Calculated properties

[r2SCAN+rVV10] BaCs2I4 (C2/m): nearest neighbours (Ba–I) = 3.40 Å, nearest neighbours (Cs–I) = 3.87 Å
[r2SCAN+rVV10 shifted to the HSE06 gap] H10B2N2 (Pc): refractive index at long wavelengths = 1.58, electronic permittivity = 2.51, refractive index at 589 nm = 1.60, birefringence at long wavelengths = 0.048, birefringence at 589 nm = 0.051, Abbe number = 59
[r2SCAN+U] PuLiFr2Br6 (Fm-3m): mean Bader charge (Fr) = 0.87 e, mean Bader charge (Li) = 0.92 e, mean Bader charge (Pu) = 1.93 e, mean Bader charge (Br) = -0.77 e
[r2SCAN shifted to the HSE06 gap with spin–orbit coupling] K2UO2F4 (C2/m): onset of direct absorption at 1 per μm = 5.88 eV, computed onset above band gap = 1.10 eV, onset of direct absorption at 10 per μm = 6.41 eV, direct absorption at 589 nm = 0.00 per μm, efficiency of an ideal solar cell 0.5 μm thick by direct absorption = 0.0 %
[r2SCAN+rVV10] inverse perovskite SnLa3N: shear modulus = 46.0 GPa, Young's modulus = 115 GPa, Poisson ratio = 0.25, density = 6.92 g/cm³, hydrostatic bulk modulus = 76.9 GPa, universal anisotropy index = 0.08
[r²SCAN] Na4TlCe3S8 (R-3m): field gradient Vzz (Tl) = 3.02 ×10²¹ V/m², field gradient's asymmetry (Tl) = 0.00
[r2SCAN+rVV10 with HSE06 band edges] C2/c Y2MoO6(010) on P-43m Cu3VS4(110): valence offset (film less substrate) = -2.37 eV, conduction offset (film less substrate) = -1.04 eV
[r²SCAN] AlLa9Ge3S21 (R3): bulk over shear modulus = 2.05, longitudinal sound speed = 4.86 km/s, transverse sound speed = 2.64 km/s, mean sound speed = 2.94 km/s, Debye temperature = 304 K, minimum lattice thermal conductivity = 0.68 W/(m K)
[r2SCAN with HSE06 band edges] Bi2Si3O9 (P6_3/m), substitutional Sn impurity at the Bi site (Sn_{Bi}), optimal growth conditions for forming the defect: formation energy with Fermi level at valence band top (charge +1) = -0.24 eV, formation energy with Fermi level at valence band top (charge 0) = 1.68 eV, formation energy with Fermi level at valence band top (charge -1) = 4.03 eV
[r²SCAN] IrMg2Si2 (P4/mbm): states at the Fermi level per eV per atom of its element (Ir 5d) = 0.22, states at the Fermi level per eV per atom of its element (Si 3p) = 0.14
[r²SCAN] BaPb(CO3)2 (C2/c): formation energy = -1.95 eV/atom
[r2SCAN+rVV10] La6GeSb5 (C2/m): volume = 34.0 Å³/atom